Simulation summary

SrGaF5 (space group C2/c, No. 15); r2SCAN; nearest neighbours (Ga–F) 1.83 Å; nearest neighbours (Sr–F) 2.38 Å
CuAl7 (space group Fm-3m, No. 225); r2SCAN; nearest neighbours (Al–Al) 2.78 Å; nearest neighbours (Cu–Al) 2.78 Å
La2(CN2)NI (space group Cmmm, No. 65); r2SCAN; nearest neighbours (C–N) 1.23 Å; nearest neighbours (La–N) 2.36 Å; nearest neighbours (La–I) 3.32 Å
Ba2Au12Al7 (space group P-6, No. 174); r2SCAN; nearest neighbours (Au–Al) 2.57 Å; nearest neighbours (Ba–Au) 3.34 Å
TiPdAu4 (space group P21/m); r2SCAN; nearest neighbours (Ti–Au) 2.73 Å; nearest neighbours (Pd–Au) 2.81 Å; nearest neighbours (Au–Au) 2.82 Å
Ta3AsS3 (space group P63/m); r2SCAN; nearest neighbours (Ta–S) 2.47 Å; nearest neighbours (Ta–As) 2.63 Å
BaBi3 (space group Pm-3m); r²SCAN+rVV10; nearest neighbours (Ba–Bi) 3.61 Å
MnAl2I6Br2 (space group C2/m); r²SCAN+U+rVV10; nearest neighbours (Al–Br) 2.27 Å; nearest neighbours (Al–I) 2.56 Å; nearest neighbours (Mn–I) 2.90 Å
Cs2RbIrBr6 (space group Fm-3m); r²SCAN+rVV10; nearest neighbours (Ir–Br) 2.49 Å; nearest neighbours (Rb–Br) 3.14 Å; nearest neighbours (Cs–Br) 4.00 Å
Hf4Zn2CN (space group P-3m1, No. 164); r2SCAN; nearest neighbours (Hf–N) 2.24 Å; nearest neighbours (Hf–C) 2.26 Å; nearest neighbours (Hf–Zn) 2.91 Å
Nb2PSe10 (space group P21212, No. 18); r²SCAN+rVV10; nearest neighbours (P–Se) 2.18 Å; nearest neighbours (Se–Se) 2.31 Å; nearest neighbours (Nb–Se) 2.62 Å
Na5LiNi2(CO3)2(PO4)2 (space group Pm); r²SCAN+U; nearest neighbours (C–O) 1.27 Å; nearest neighbours (P–O) 1.53 Å; nearest neighbours (Li–O) 2.00 Å; nearest neighbours (Ni–O) 2.01 Å; nearest neighbours (Na–O) 2.24 Å